Calculated properties

At the r²SCAN level, copper(II) oxide (CuO) (space group C2/m) shows an energy above hull (E_hull) of 102 meV per atom, an E_coh per atom of 4.04 eV atom⁻¹, a total DOS at the Fermi energy of 0.19 per eV per atom, a γ_band of 0.88 mJ/(mol K²) and a D_calc of 6.72 g/cm3. As measured, CuO (C2/c) has a cohesive energy of 741 kJ/mol (heats of formation) and a density of 6.4 g/cm³ (293 to 298 K).

According to r²SCAN, CuIrTeO₆ (space group P3̄1c) has an energy above hull (E_hull) of 93 meV per atom, an E_coh per atom of 4.21 eV atom⁻¹, a total DOS at the Fermi energy of 0.38 per eV per atom, a γ_band of 8.01 mJ/(mol K²), a D_calc of 7.92 g/cm3 and a spin-orbit-corrected formation energy per atom of -0.840 eV atom⁻¹.

At the r²SCAN level, Hf₂Mo₄Ga₃C₃ (space group C2/c) shows an energy above hull (E_hull) of 54 meV per atom, an E_coh per atom of 5.98 eV atom⁻¹, a total DOS at the Fermi energy of 0.46 per eV per atom, a γ_band of 13.1 mJ/(mol K²), a D_calc of 9.75 g/cm3 and a spin-orbit-corrected formation energy per atom of -0.432 eV atom⁻¹.

At the r²SCAN level, Ag₃ZnGa₇ (space group C2/m) shows an energy above hull (E_hull) of 123 meV per atom, an E_coh per atom of 2.62 eV atom⁻¹, a total DOS at the Fermi energy of 0.31 per eV per atom, a γ_band of 8.1 mJ/(mol K²) and a D_calc of 7.21 g/cm3.

According to r²SCAN, Ca₄Ag₃In (space group R3̄m) has an energy above hull (E_hull) of 18 meV per atom, an E_coh per atom of 2.78 eV atom⁻¹, a total DOS at the Fermi energy of 0.44 per eV per atom, a γ_band of 8.32 mJ/(mol K²) and a D_calc of 4.81 g/cm3.

At the r²SCAN level, VMnGa₂ (space group P4/mmm) shows an energy above hull (E_hull) of 55 meV per atom, an E_coh per atom of 3.64 eV atom⁻¹, a total DOS at the Fermi energy of 0.50 per eV per atom, a γ_band of 4.72 mJ/(mol K²) and a D_calc of 7.20 g/cm3.

At the r2SCAN+rVV10 level, Y₈GaTe₄S₃ (space group R3̄m) shows an energy above hull (E_hull) of 23 meV per atom, an E_coh per atom of 5.34 eV atom⁻¹, a total DOS at the Fermi energy of 0.26 per eV per atom, a γ_band of 9.8 mJ/(mol K²), a D_calc of 5.65 g/cm3 and a spin-orbit-corrected formation energy per atom of -1.767 eV atom⁻¹.

At the r²SCAN level, Ca₂Pt₇AlP₃ (space group I4̄m2) shows an energy above hull (E_hull) of 0.0 meV per atom, an E_coh per atom of 5.45 eV atom⁻¹, a total DOS at the Fermi energy of 0.30 per eV per atom, a γ_band of 9.2 mJ/(mol K²), a D_calc of 11.99 g/cm3 and a spin-orbit-corrected formation energy per atom of -0.981 eV atom⁻¹.

At the r²SCAN level, Hf₃VC₂As₂ (space group P3m1) shows an energy above hull (E_hull) of 55 meV per atom, an E_coh per atom of 6.54 eV atom⁻¹, a total DOS at the Fermi energy of 0.39 per eV per atom, a γ_band of 7.28 mJ/(mol K²), a D_calc of 10.62 g/cm3 and a spin-orbit-corrected formation energy per atom of -0.949 eV atom⁻¹.

According to r²SCAN, Sr₃Ni₃Cu (space group Cmcm) has an energy above hull (E_hull) of 106 meV per atom, an E_coh per atom of 3.27 eV atom⁻¹, a total DOS at the Fermi energy of 0.64 per eV per atom, a γ_band of 10.50 mJ/(mol K²) and a D_calc of 5.44 g/cm3.

At the r²SCAN level, Y₄Ge₅Si₂ (space group P2/m) shows an energy above hull (E_hull) of 22 meV per atom, an E_coh per atom of 4.83 eV atom⁻¹, a total DOS at the Fermi energy of 0.28 per eV per atom, a γ_band of 7.3 mJ/(mol K²) and a D_calc of 5.61 g/cm3.

At the r²SCAN level, Ag₆(AsF₆)F₆ (space group R3̄) shows an energy above hull (E_hull) of 32 meV per atom, an E_coh per atom of 3.16 eV atom⁻¹, a total DOS at the Fermi energy of 0.36 per eV per atom, a γ_band of 16.1 mJ/(mol K²) and a D_calc of 5.35 g/cm3.

According to r2SCAN+rVV10, Ag₂NbF₈ (space group C2/m) has an energy above hull (E_hull) of 41 meV per atom, an E_coh per atom of 4.25 eV atom⁻¹, a total DOS at the Fermi energy of 0.11 per eV per atom, a γ_band of 2.9 mJ/(mol K²) and a D_calc of 4.88 g/cm3.

At the r²SCAN level, YCo2AlC (space group Cmcm) shows an energy above hull (E_hull) of 95 meV per atom, an E_coh per atom of 5.30 eV atom⁻¹, a total DOS at the Fermi energy of 0.51 per eV per atom, a γ_band of 6.00 mJ/(mol K²) and a D_calc of 6.00 g/cm3.

According to r²SCAN, NiRu₂Ir₃ (space group C2/m) has an energy above hull (E_hull) of 52 meV per atom, an E_coh per atom of 6.43 eV atom⁻¹, a total DOS at the Fermi energy of 0.87 per eV per atom, a γ_band of 12.30 mJ/(mol K²), a D_calc of 17.24 g/cm3 and a spin-orbit-corrected formation energy per atom of 0.001 eV atom⁻¹.

At the r²SCAN level, Nb₃CS₃ (space group P2₁/m) shows an energy above hull (E_hull) of 49 meV per atom, an E_coh per atom of 6.20 eV atom⁻¹, a total DOS at the Fermi energy of 0.30 per eV per atom, a γ_band of 5.04 mJ/(mol K²) and a D_calc of 5.61 g/cm3.

According to r²SCAN, ScB4 (space group P4/mbm) has an energy above hull (E_hull) of 24 meV per atom, an E_coh per atom of 6.29 eV atom⁻¹, a total DOS at the Fermi energy of 0.11 per eV per atom, a γ_band of 1.30 mJ/(mol K²) and a D_calc of 3.12 g/cm3.

According to r2SCAN+rVV10, FrGaP (space group Immm) has an energy above hull (E_hull) of 36 meV per atom, a total DOS at the Fermi energy of 0.26 per eV per atom, a γ_band of 1.86 mJ/(mol K²), a D_calc of 5.36 g/cm3 and a spin-orbit-corrected formation energy per atom of -0.451 eV atom⁻¹.

According to r2SCAN+U, CsPuIrO6 (space group C2/m) has an energy above hull (E_hull) of 55 meV per atom, a total DOS at the Fermi energy of 0.12 per eV per atom, a γ_band of 2.52 mJ/(mol K²), a D_calc of 7.27 g/cm3 and a density of states at the Fermi level with spin-orbit coupling of 0.13 per eV per atom.

At the r²SCAN level, DyNi₂Ga₃ (space group P6/mmm) shows an energy above hull (E_hull) of 7 meV per atom, a total DOS at the Fermi energy of 0.35 per eV per atom, a γ_band of 4.98 mJ/(mol K²) and a D_calc of 8.81 g/cm3.

According to r²SCAN, Mg₃In₄Ga (space group I4/mmm) has an energy above hull (E_hull) of 51 meV per atom, an E_coh per atom of 2.27 eV atom⁻¹, a total DOS at the Fermi energy of 0.40 per eV per atom, a γ_band of 7.52 mJ/(mol K²) and a D_calc of 5.54 g/cm3.

At the r²SCAN level, TiPdIn (space group Cmcm) shows an energy above hull (E_hull) of 22 meV per atom, an E_coh per atom of 4.21 eV atom⁻¹, a total DOS at the Fermi energy of 0.54 per eV per atom, a γ_band of 3.81 mJ/(mol K²) and a D_calc of 8.55 g/cm3.

At the r²SCAN level, ScPd₂Zn₉ (space group R3̄m) shows an energy above hull (E_hull) of 81 meV per atom, an E_coh per atom of 2.41 eV atom⁻¹, a total DOS at the Fermi energy of 0.27 per eV per atom, a γ_band of 7.7 mJ/(mol K²) and a D_calc of 8.00 g/cm3.

At the r²SCAN level, BaMg₃Al (space group P2₁/m) shows an energy above hull (E_hull) of 58 meV per atom, an E_coh per atom of 2.24 eV atom⁻¹, a total DOS at the Fermi energy of 0.54 per eV per atom, a γ_band of 6.40 mJ/(mol K²) and a D_calc of 2.74 g/cm3.

According to r²SCAN, Ta₆CoAl₂ (space group P6̄2m) has an energy above hull (E_hull) of 62 meV per atom, an E_coh per atom of 6.83 eV atom⁻¹, a total DOS at the Fermi energy of 0.48 per eV per atom, a γ_band of 10.08 mJ/(mol K²), a D_calc of 13.31 g/cm3 and a spin-orbit-corrected formation energy per atom of -0.216 eV atom⁻¹.

At the r²SCAN level, Zr₃Zn₃Ga₂ (space group Cmcm) shows an energy above hull (E_hull) of 55 meV per atom, an E_coh per atom of 3.87 eV atom⁻¹, a total DOS at the Fermi energy of 0.57 per eV per atom, a γ_band of 10.72 mJ/(mol K²) and a D_calc of 7.17 g/cm3.

At the r²SCAN level, SrAg₄As₂ (space group R3̄m) shows an energy above hull (E_hull) of 24 meV per atom, an E_coh per atom of 3.10 eV atom⁻¹, a total DOS at the Fermi energy of 0.08 per eV per atom, a γ_band of 1.33 mJ/(mol K²) and a D_calc of 7.56 g/cm3.

At the r²SCAN level, Ti₈FeRh₃ (space group P4/mmm) shows an energy above hull (E_hull) of 21 meV per atom, an E_coh per atom of 5.39 eV atom⁻¹, a total DOS at the Fermi energy of 0.55 per eV per atom, a γ_band of 15.5 mJ/(mol K²) and a D_calc of 6.91 g/cm3.

At the r²SCAN level, Sc₂HfNi₄Si₄ (space group Immm) shows an energy above hull (E_hull) of 15 meV per atom, an E_coh per atom of 5.55 eV atom⁻¹, a total DOS at the Fermi energy of 0.59 per eV per atom, a γ_band of 15.2 mJ/(mol K²), a D_calc of 6.67 g/cm3 and a spin-orbit-corrected formation energy per atom of -0.853 eV atom⁻¹.

According to r2SCAN+U, Mn₁₂O₅F₁₉ (space group P1) has an energy above hull (E_hull) of 56 meV per atom, a total DOS at the Fermi energy of 0.13 per eV per atom, a γ_band of 10.8 mJ/(mol K²) and a D_calc of 4.21 g/cm3.

According to r²SCAN, Ca₈NiAu₂ (space group C2/m) has an energy above hull (E_hull) of 52 meV per atom, an E_coh per atom of 2.90 eV atom⁻¹, a total DOS at the Fermi energy of 0.65 per eV per atom, a γ_band of 16.9 mJ/(mol K²), a D_calc of 3.48 g/cm3 and a spin-orbit-corrected formation energy per atom of -0.344 eV atom⁻¹.

According to r²SCAN, La₂Rh₅Ge₄ (space group Fmmm) has an energy above hull (E_hull) of 75 meV per atom, an E_coh per atom of 5.46 eV atom⁻¹, a total DOS at the Fermi energy of 0.48 per eV per atom, a γ_band of 12.4 mJ/(mol K²) and a D_calc of 8.77 g/cm3.